Calculated properties

r2SCAN+rVV10 run on Sc2Te3 (P-31m) finished: ρ = 5.25 g/cm3, E_coh = 4.59 eV per atom [experiment: Sc2Te3 (hexagonal): density 5.29 g/cm³ (298 K); Sc2Te3 (phase not stated): cohesive energy 4.38 eV per atom (heats of formation)]
r2SCAN run on CaRhPd2B (P4/mmm) finished: heat of formation = -0.62 eV per atom
r2SCAN and r2SCAN+rVV10 run on TlSbO3 (P-31c) finished: high-frequency dielectric constant ε_∞ = 4.24, lattice contribution to the static dielectric constant = 6.35, refractive index (RI) = 2.06, refractive index anisotropy (Δn) = 0.055, reflectance R (hν < E_g) = 0.120, electronic polarizability volume = 10.7 Å³ per formula unit
r2SCAN+rVV10 run on Y7MnBr12 (R-3) finished: E_hull = 32 meV/atom, E_coh = 4.31 eV per atom, ρ = 4.43 g/cm3